Computed values

According to r2SCAN+rVV10, triclinic TlPuSiS$_4$ (P-1, No. 2) has a hole effective density of states (Nv) at 300 K of 9e+20 cm⁻³, a ΔE to next VB (same spin) of 0.00 eV and an energy separation between the spin-up and spin-down valence-band maxima of 1.05 eV.
According to r2SCAN with spin–orbit coupling, rhombohedral IrF$_3$ (R-3c, No. 167) (remark: The undoped crystal's own electrons and holes change the coefficient by 10 μV/K or more up to 10¹⁸ per cm³ at 900 K, and the second set's often at heavier doping and lower temperature too. Those values hang on the gap, and on giving electrons and holes the same relaxation time. r2SCAN usually makes a gap too narrow. HSE06 gives these bands a gap of 3.11 eV) has an intrinsic σ/τ along the a axis at 900 K of 0.0011 ×10¹⁸ per Ω m s and an undoped electrical conductivity over relaxation time along the c axis at 900 K of 0.0011 ×10¹⁸ per Ω m s.
At the HSE06 level, a silicon-on-antimony substitution (next to 3 Al and 1 Ga) in orthorhombic Ga$_5$Al$_3$Sb$_8$ (Cmm2, No. 35) (1 in 16) (remark: doubtful: it includes the strain energy of another functional's geometry) shows a substitution energy of 1.38 eV.
At the HSE06 level, epsilon-Zn(OH)$_2$ shows a calculated minimum direct band gap of 4.91 eV.
At the r2SCAN level, neutral antisite gallium on the arsenic sublattice (site 3 of 3) in tetragonal In$_3$GaP$_2$As$_2$ (P-4m2, No. 115) (32-atom cell) (remark: doubtful: the moment doesn't fit the electron count, so bands are partly filled on this k-mesh) shows a total spin magnetic moment of the cell of 1 μ_B and a max. atomic spin moment m$_s$ of 0.185 μ_B.
At the r2SCAN level, orthorhombic Cs$_2$MgHF$_3$ (Immm, No. 71) shows an electron effective mass m$_e$* along the a direction of 0.48 m_e, an electron effective mass along b of 0.68 m_e and an electron m* (∥ c) of 1.4 m_e.
According to r2SCAN, monoclinic Lu$_2$O$_3$ (C2/m, No. 12) has a compression modulus of 171 GPa. In the lab, Lu2O3 (Ia-3) shows a bulk modulus of 139 GPa (293 K).
According to PBE, W10O29 (P2/m) has a ΔE$_f$ of -2.17 eV per atom. In experiments on W10O29 (P2/m), the formation enthalpy is -16200 kJ/mol for W20O58 (monoclinic).
At the HSE06 level, monoclinic Rb$_2$YUSe$_4$ (P2/m, No. 10) shows a calculated electronic band gap of 0.94 eV.
At the HSE06 level, Mn2InCr3Se8 (R-3m) shows an electronic dielectric constant of 8.50, a refraction index of 2.92, an optical anisotropy Δn of 0.075, a reflectance in the transparent region below the gap of 0.239 and an optical polarizability of 53.9 Å³ per formula unit.
At the r2SCAN level, trigonal AlGeO$_3$ (P-31m, No. 162) shows an electron polaron coupling constant α of 1.48, an electron polaron binding energy E$_p$ of 130 meV, an effective mass of the electron polaron of 0.58 m_e, a dimensionless Fröhlich hole–phonon coupling constant of 2.10, a h⁺ polaron binding energy of 190 meV and a m* (hole polaron) of 1.3 m_e.
At the r2SCAN level, CdPbN2 (I-42d) shows a frequency of the lowest Γ-point optical mode (negative values denote imaginary frequencies) of 85.17 cm-1.
At the r2SCAN level, rhombohedral Zn$_2$GaCr$_3$Se$_8$ (R-3m, No. 166) shows an electron effective mass m$_n$* (density of states) of 0.22 m_e, a conduction band effective density of states N$_c$ at 300 K of 2.6e+18 cm⁻³, an energy separation to the next conduction band of the same spin of 0.51 eV, a m$_h$* of 1.1 m_e, a density-of-states mass m$_d$* for holes of 1.9 m_e and a hole effective density of states (Nv) at 300 K of 6.4e+19 cm⁻³.
At the r2SCAN+rVV10 level, C23H32O6 (P1) shows a K/G of 2.90, a longitudinal wave velocity of 4.15 km/s, a transverse sound velocity of 2.02 km/s, a v$_m$ of 2.27 km/s, a Debye temp. of 339 K and a κ$_{ph}$,min of 1.1 W/mK.
At the r2SCAN+rVV10 level, C10H15CaNO9P2 (P-1) shows a volume per atom of 9.7 A^3/atom.
According to HSE06, BiAs3O6 (P4332) has a volume per atom of 18.4 A^3/atom.
At the PBEsol level, tetragonal Mn$_8$Co$_{10}$NiPd (I4/mmm, No. 139) (+1.2% biaxial strain in the (001) plane) shows a volume per atom of 11.3 A^3/atom.
According to r2SCAN, orthorhombic ScNiAl$_3$ (Pnma, No. 62) has a L* value of 76, an a* of 2, a color parameter b* of -3 and a chroma C* of 4.
At the r2SCAN level, tetragonal Fe$_4$Al$_3$Ge (P4/mmm, No. 123) shows a maximum integrated spin magnetization within an atomic sphere of 2.17 μ_B.
According to M08-HX, In3Al3PAs5 (P3m1) has a calculated lowest direct band-gap energy E$_{dir}$ of 3.944 eV.
At the r2SCAN+rVV10 level, triclinic C$_9$Fe$_3$O$_9$Te$_2$ (P-1, No. 2) (remark: doubtful) shows a harmonic average of the effective mass of holes over crystal directions of 3.759 m_e.
At the r2SCAN+rVV10 level, hexagonal YInSeS (P-6m2, No. 187) shows a conduction-band effective mass of 0.59 m_e.
According to r2SCAN, orthorhombic La$_2$PtAuGe$_4$ (Amm2, No. 38) has an unscreened Drude plasma energy of 3.39 eV, a smallest eigenvalue of the unscreened plasma frequency tensor of 2.49 eV, a lowest plasmon energy ħω_pl of 13.22 eV, a fraction of incident sunlight absorbed by an opaque specimen of 42 %, a T$_{vis}$ of a 10 nm film of 26 % and a width of the energy range where the principal components of Re ε differ in sign of 0.00 eV.
According to r2SCAN+rVV10, tetragonal K$_2$Sc$_2$Bi$_2$S (I4/mmm, No. 139) has a L* value of 68, an a* of -4, a color parameter b* of -4 and a chroma C* of 5.